First-principles data

Q: What does r²SCAN+D3(BJ) give for rhombohedral In2SSe [R3m]?
A: The unit-cell volume (hexagonal axes) is 335.4 Å³ and the number of formula units Z is 3.

Q: What does PET-MAD-S 1.6 (machine-learned potential) give for trigonal AlInPSb [P3m1]?
A: The cell volume is 109.9 Å³ and the number of atoms in the cell is 4.

Q: What does DFT-r2SCAN give for hexagonal Co2Ir [P63/mmc]?
A: The volume of the conventional unit cell is 73.62 Å³, the number of formula units Z is 2 and the volume per atom is 12.27 Å³.

Q: What does DFT-PBEsol give for orthorhombic Hf3O8Ti [Pmmm]?
A: The conventional cell volume (12 atoms) is 123.5 Å³.

Task: estimate the DFT-PBEsol result for CsNa3S2 [P-4m2].
Answer: unit cell volume 171.8 Å³ and number of atoms in the cell 6

Q: What does DFT-r2SCAN give for Sr6In2N [Fm-3m]?
A: The cell volume (Z = 4) is 1242 Å³.

Q: What does PET-MAD-S 1.6+D3(BJ) (machine-learned potential) give for Cs2Cd2Cl3Br3 [Pmm2]?
A: The unit cell volume is 308.9 Å³ and the number of formula units Z is 1.

Task: estimate the r²SCAN+U result for orthorhombic GdGe2MnO7 [Cmme].
Answer: unit cell volume 505.6 Å³, number of formula units Z 4 and volume per atom 11.49 Å³